First-principles data

At the r2SCAN meta-GGA level, thortveitite-type Cd2As2O7 shows a formation energy of -1.4 eV per atom.
At the r2SCAN meta-GGA level, Y2Zn3Sn (space group Fmmm) shows a net spin moment (with spin-orbit coupling) of 0.39 μB per formula unit.
According to r2SCAN meta-GGA, Cs2SO3 (space group P-3m1) has an energy above hull of 102 meV/atom, a cohesive energy of 3.98 eV/atom and a density of 4.05 g/cm³.
According to AM05, RhPt2Al4 (space group R-3m) has a formation energy of -1.0 eV per atom.
At the r²SCAN + spin-orbit coupling level, LaPdBr (space group P-3m1) shows a valence spin splitting of 0.00 meV, a valence spin splitting coefficient α of 0.00 eV Å, a conduction spin splitting of 0.00 meV and a conduction spin splitting coefficient α of 0.00 eV Å.
According to HSE06 hybrid DFT, YAgGa (space group P63/mmc) has a density of states within about 0.2 eV of the Fermi level of 0.475 states/eV per atom.
According to r2SCAN meta-GGA, Ag9Zn2Al (space group P4/mmm) has an elastic constant (C11) of 124 GPa, an elastic constant (C12) of 99.1 GPa, an elastic constant (C13) of 96.9 GPa, an elastic constant (C33) of 126 GPa, an elastic constant (C44) of 51.0 GPa and an elastic constant (C66) of 50.2 GPa.
At the r²SCAN+rVV10 level, K4VP2S9 (space group Pna21) shows a mean Bader basin volume (K) of 21.6 Å³, a mean Bader basin volume (V) of 9.8 Å³, a mean Bader basin volume (P) of 10.3 Å³ and a mean Bader basin volume (S) of 32.7 Å³.
At the r²SCAN+rVV10 level, TlUBr6 (space group Cc) shows an electrons per atom (filled shells, Tl 6s) of 2.0, a band centre from the valence band top (filled shells, Tl 6s) of -3.38 eV, an electrons per atom (filled shells, Tl 6p) of 0.7, an electrons per atom (filled shells, U 6d) of 2.5, an electrons per atom (filled shells, U 5f) of 2.8 and a band centre from the valence band top (filled shells, U 5f) of -0.87 eV.
According to r2SCAN meta-GGA, Ag3PSe4 (space group Pmn21) has a compliances at 0 K (S11) of 24.1 1/TPa, a compliances at 0 K (S22) of 24.5 1/TPa, a compliances at 0 K (S33) of 23.9 1/TPa, a compliances at 0 K (S12) of -11.3 1/TPa, a compliances at 0 K (S13) of -2.41 1/TPa and a compliances at 0 K (S23) of -10.1 1/TPa.
According to r²SCAN+U, ZnCr(BO3)2 (space group R-3) has an electron effective mass of 1.60 electron masses.
According to r2SCAN meta-GGA, SrBeGeO4 (space group I-4) has an energy above hull of 18 meV/atom, a cohesive energy of 5.62 eV/atom and a density of 4.18 g/cm³.
According to r2SCAN meta-GGA, Li2PtO3 (space group C2/m) (uniaxial [100] strain of +2.25%) has a static dielectric constant of 22.
According to r²SCAN+U+rVV10 shifted to the HSE06 gap, V3TeI4Br3 (space group P1) has a refractive index at 589 nm (at 52° from a) of 2.21, a refractive index at 589 nm (at 49° from b) of 2.70 and a refractive index at 589 nm (at 38° from c) of 3.15.
At the r²SCAN+D3(BJ) level, Sc3SiS2 (space group Immm) (-1% biaxial strain in the (001) plane) shows a density of states within about 0.2 eV of the Fermi level of 0.286 states/eV per atom, an energy relative to the unstrained cell of 2.429 meV/atom and a mean in-plane stress, positive in tension of -2.156 GPa.
According to HISS, the (110) surface of Ba2CaRuO6 (space group Fm-3m) (5.9 Å film) (remark: not the ground state; doubtful: this k-mesh is coarse for a metal) has a surface electron affinity of 3.3 eV.
At the r2SCAN meta-GGA level, LaNiRhGe2 (space group P4/nmm) shows a reflectance (450 nm) of 45 %, a reflectance (550 nm) of 53 %, a reflectance (633 nm) of 48 % and a reflectance (650 nm) of 47 %.
According to r2SCAN meta-GGA, BaSr3Pt8 (space group R3m) has a field gradient Vzz (Ba) of -0.43 ×10²¹ V/m², a field gradient's asymmetry (Ba) of 0.00, a quadrupole coupling size (Ba) of 2.47 MHz and a highest NQR line (Ba) of 1.24 MHz.
At the DFT (PBEsol) level, InAl5P2As4 (space group P3m1) shows a formation energy of -0.4 eV per atom.
At the r²SCAN+rVV10 level, Pm-3m ScPt(110) on R-3m Sb2Te2Se(0001) shows a shortest distance across of 2.75 Å and an interface dipole of -0.38 eV.
At the r²SCAN+rVV10 level, K2AgCaCl5 (space group Cmc21) shows a gap slope with pressure of 27.0 meV/GPa, a calculated gap slope with log volume of -0.66 eV, a calculated least direct gap slope with log volume of -0.66 eV and a hydrostatic bulk modulus of 24.5 GPa.
According to DFT (PBEsol), Ni4AuCuSn2 (space group Amm2) has a lowest optical phonon at the zone centre (negative if imaginary) of 55.51 cm⁻¹, an electron-phonon coupling constant λ of 0.271 and an electrons' mean free path at 300 K of 7.928 nm.
At the r2SCAN meta-GGA level, SnGeO4 (space group I41md) (at a temperature of 300 K) shows a frequency below which heat is carried (50%) of 90 cm-1 and a frequency below which heat is carried (90%) of 232 cm-1.
According to DFT (PBEsol), the (0 1 0) Ru2PtAl3 surface (space group Cmmm) (d_slab = 12.6 Å) has a calculated band gap of 0.0 eV.